DFT results

At the r²SCAN+rVV10 shifted to the HSE06 gap level, K2HgSnS4 in C2 shows a refractive index at 589 nm (along b) of 2.21, a refractive index at 589 nm (at 18° from a) of 2.30 and a refractive index at 589 nm (at 23° from c) of 2.48.
According to r²SCAN, Pb4FeSb6S14 in P21/c has an isotropic shear modulus of 14.2 GPa, an isotropic Young's modulus of 36.6 GPa, an isotropic Poisson's ratio of 0.290, an elastic constant C11 of 44.1 GPa, an elastic constant C12 of 17.8 GPa and an elastic constant C13 of 27.1 GPa.
At the r²SCAN level, BaHCl2 in P2/m (remark: doubtful) shows an electron effective mass of 0.66 electron masses.
At the HSE06 level, ZrTe2 in C2/m shows a theoretical band gap of 0.00 eV.
According to r²SCAN, Na2CuHgF6 in P2_1/c has an effective density of valence states at 300 K of 3.3e+20 per cm³, a distance to the next valence band of its spin of 0.00 eV and a distance to the valence top of the other spin of 0.31 eV.
According to r²SCAN, SrRh2SnAs in P4/nmm has a field gradient Vzz (Sr) of 2.08 ×10²¹ V/m², a field gradient's asymmetry (Sr) of 0.00, a quadrupole coupling size (Sr) of 15.3 MHz, a highest NQR line (Sr) of 2.55 MHz, a field gradient Vzz (Sn) of -12.7 ×10²¹ V/m² and a field gradient's asymmetry (Sn) of 0.00.
According to r²SCAN, HfMn2Pt9 in P4/mmm has a mean Bader basin volume (Hf) of 11.1 Å³, a mean Bader basin volume (Mn) of 9.7 Å³ and a mean Bader basin volume (Pt) of 17.1 Å³.
At the r²SCAN+rVV10 with HSE06 band edges level, a V5Si3(100) [I4/mcm]/Ca3SnO(100) [Pm-3m] stack (remark: this method failed a lab check: a barrier's change between two metals on one substrate) shows an electron barrier of 0.28 eV and a hole barrier of -0.04 eV.
At the r²SCAN+rVV10 with HSE06 band edges level, Fm-3m CaF2(111) on P42/mnm TiO2(110) shows a valence offset (film less substrate) of -2.18 eV and a conduction offset (film less substrate) of 3.93 eV.
At the r²SCAN level, Mn2InGa in P4/mmm shows a formation energy of -0.08 eV per atom.
According to r²SCAN, ScFe6P4 in P-6m2 has a nearest neighbours (Fe–P) of 2.19 Å and a nearest neighbours (Sc–P) of 2.70 Å.
According to r²SCAN+rVV10, Ni3AlTe2 in P6_3/mmc has a bulk modulus of 56 GPa.
At the HSE06 level, the (201) surface of Ca2GeB2O7 in P-421m (ending in O over O, O and B, from the bulk band edges) shows a surface electron affinity of 0.57 eV.
At the vdW-DF3-opt2 level, orthorhombic perovskite LaGaO3 shows an isotropic shear modulus of 80.7 GPa, an isotropic Young's modulus of 208 GPa, an isotropic Poisson's ratio of 0.285, an elastic constant C11 of 241 GPa, an elastic constant C12 of 95.8 GPa and an elastic constant C13 of 104 GPa.
According to r²SCAN+rVV10, Sr6AsS4 in Cmcm has a field gradient Vzz (As) of -9.63 ×10²¹ V/m², a field gradient's asymmetry (As) of 0.91, a quadrupole coupling size (As) of 72.4 MHz and a highest NQR line (As) of 40.9 MHz.
According to PBE+U, hetaerolite (ZnMn2O4) (remark: in its own antiferromagnetic order) has a magnetic moment of 0.00 μB per atom.